Task: estimate the r2SCAN+rVV10 result for MoCu₃I₃Cl₃ in R-3.
Answer: total magnetic moment per formula unit 0.00 μB

Task: estimate the DFT (PBEsol) result for Bi₅La₃Li in P6₃/mcm.
Answer: net moment 0.00 μB per formula unit

Task: estimate the DFT (PBE) result for MoLiP₂O₈ in P3 (remark: another spin order may be lower).
Answer: net moment 1.00 μB per formula unit

Task: estimate the r2SCAN meta-GGA result for Al₇Cu₂₄Mg in Imm2.
Answer: magnetic moment 0.00 μB per formula unit